Task: estimate the r²SCAN+U+rVV10 result for orthorhombic C3H8MnN2O6 (Pna21).
Answer: E_hull 177 meV per atom and ρ 1.86 g/cm3

Task: estimate the r2SCAN result for Cd8Te7Se (F-43m) (remark: signs depend on the cell's orientation).
Answer: second-order nonlinear coefficient d14 -65.4 pm/V

Q: What does PBE0 give for a pair made of a C-on-N substitution and a C-on-N substitution in orthorhombic Si2N2O (Cmc21)?
A: The charge-state transition level (0/+2) referenced to the VBM is 0.99 eV, the charge-state transition level (-1/0) referenced to the VBM is 2.89 eV and the charge-state transition level (-2/-1) referenced to the VBM is 4.08 eV.

Task: estimate the r2SCAN result for tetragonal BaMnIrP2 (I-4m2).
Answer: incompressibility 73 GPa

Task: estimate the r²SCAN+rVV10 result for monoclinic NbIrSe4 (Cm).
Answer: stiffness coefficient c46 -14.7 GPa

Q: What does MACE-MPA-0 (machine-learned potential) give for orthorhombic LaYCu2Ga6 (Amm2)?
A: The incompressibility is 76 GPa.

Q: What does r²SCAN+rVV10 give for monoclinic BaAu2Bi2 (P21/m)?
A: The Drude plasma energy ħΩ_p is 3.64 eV, the rms electron group velocity at EF is 6.65 ×10⁵ m/s, the ρ0 × λ is 27.2 ×10⁻¹⁶ Ω m², the smallest principal plasma frequency is 1.64 eV, the maximum Drude plasma frequency is 4.34 eV and the resistivity × MFP along the best axis is 19.3 ×10⁻¹⁶ Ω m².

Task: estimate the r²SCAN+rVV10 result for orthorhombic RbBr·H2O (Pmma).
Answer: ⟨V_Bader⟩(Rb) 28.9 Å³, ⟨V_Bader⟩(O) 21.8 Å³, ⟨V_Bader⟩(H) 2.5 Å³ and ⟨V_Bader⟩(Br) 45.5 Å³

Q: What does r2SCAN give for rhombohedral Rb5ErHfMo6O24 (R-3c)?
A: The electron effective mass is 4.10 m_0.

Q: What does r²SCAN+rVV10 give for orthorhombic Na5BaBr7 (Cmcm)?
A: The electric field gradient (EFG) Vzz at barium nuclei is 4.68 ×10²¹ V/m², the barium electric field gradient (EFG) asymmetry parameter is 0.54, the Ba quadrupolar coupling constant CQ (absolute value) is 26.7 MHz and the position of the highest-frequency peak in the barium NQR spectrum is 14.0 MHz.

Task: estimate the r2SCAN result for orthorhombic Cu2GeTeS2(112) (Imm2) (remark: may be polar).
Answer: surface energy per unit area 0.43 J m-2

Task: estimate the r2SCAN result for tetragonal Ce2VZnAs2O2 (P-4m2).
Answer: μ_Ce 0.84 μB, μ_V 2.37 μB and μ_As -0.04 μB

Q: What does v2-sregTM give for rhombohedral ZnAs2Te (R3m) (under biaxial strain of +1% in the (0001) plane, other dimensions fixed) (remark: doubtful)?
A: The electron effective mass is 0.16 m_0.

Q: What does BEEF-vdW give for LiCa2CuO4 (P4/mmm)?
A: The hole effective mass (harmonic mean over directions) is 0.970 m_0.

Q: What does r2SCAN give for orthorhombic Ba3O2(AsO4) (Cmc21)?
A: The net magnetic moment μ is 0.10 μB/atom.

Task: estimate the r2SCAN result for HfFe4Sn (F-43m).
Answer: ε2 at 3 eV excluding the intraband (Drude) term 17 and ε2 at 5 eV excluding the intraband (Drude) term 9.5

Task: estimate the r²SCAN + SOC result for tetragonal ScCoC2 (P4/nmm) (remark: The undoped crystal's own electrons and holes change the coefficient by 10 μV/K or more up to 10²⁰ per cm³ at 300 K, up to 10²¹ at 600 K and up to 10²¹ at 900 K, and the second set's often at heavier doping and lower temperature too. Those values, of which some even have their sign reversed, hang on the overlap, and on giving electrons and holes the same relaxation time. r2SCAN can close a real gap).
Answer: intrinsic σ/τ along the a axis at 300 K 130 ×10¹⁸ per Ω m s, intrinsic σ/τ along the a axis at 600 K 130 ×10¹⁸ per Ω m s, intrinsic σ/τ along the a axis at 900 K 140 ×10¹⁸ per Ω m s, c-axis electrical conductivity per relaxation time σ/τ of the undoped material at 300 K 220 ×10¹⁸ per Ω m s, c-axis electrical conductivity per relaxation time σ/τ of the undoped material at 600 K 220 ×10¹⁸ per Ω m s and c-axis electrical conductivity per relaxation time σ/τ of the undoped material at 900 K 230 ×10¹⁸ per Ω m s

Task: estimate the r2SCAN result for Y4Ni2Zn3 (P2/m).
Answer: electric field gradient (EFG) Vzz at nickel nuclei 5.62 ×10²¹ V/m², nickel electric field gradient (EFG) asymmetry parameter 0.54, Ni quadrupolar coupling constant CQ (absolute value) 22.0 MHz and position of the highest-frequency peak in the nickel NQR spectrum 11.5 MHz

Q: What does r2SCAN give for orthorhombic TiPtIn2 (Cmcm)?
A: The electric field gradient (EFG) Vzz at titanium nuclei is -2.52 ×10²¹ V/m², the titanium electric field gradient (EFG) asymmetry parameter is 0.16, the Ti quadrupolar coupling constant CQ (absolute value) is 15.1 MHz, the position of the highest-frequency peak in the titanium NQR spectrum is 3.22 MHz, the electric field gradient (EFG) Vzz at indium nuclei is 10.1 ×10²¹ V/m² and the indium electric field gradient (EFG) asymmetry parameter is 0.75.

Task: estimate the r²SCAN with HSE06 band edges result for a Cu interstitial defect in rhombohedral Si5O(PO4)6 (R-3).
Answer: ZPL (h⁺ capture at q = -1) 5.11 eV, relaxation energy for hole capture in charge state -1 1.56 eV, average phonon energy for hole capture in charge state -1 74 meV, HR factor S, lower limit (h⁺ capture, charge state -1) 21.1, classical nonradiative hole-trapping barrier (defect charge -1 before capture) 2.02 eV and free-to-bound emission peak (radiative hole capture, initial q = -1) 3.55 eV

Q: What does r²SCAN+rVV10 give for monoclinic LiAsO2 (P21/c)?
A: The conduction-band effective mass at 2° from [10−1] is 1.2 m_0 and the conduction-band effective mass at 11° from [101] is 1.8 m_0.

Task: estimate the r²SCAN+rVV10 with HSE06 band edges result for an Ag self-interstitial in hexagonal BaAgAs (P63/mmc) (remark: further charges may be stable).
Answer: charge-state transition level (-1/+1) referenced to the VBM 0.39 eV and charge-state transition level (-1/+1) under the CBM 0.30 eV

Q: What does r2SCAN give for trigonal NiSi5(11-25) (P-3m1) (spin-restricted)?
A: The E_vac − EF is 5.02 eV.

Task: estimate the PBEsol result for cubic La7In (Fm-3m) (uniaxial strain ∥ [110]: +3%).
Answer: calculated Eg 0.00 eV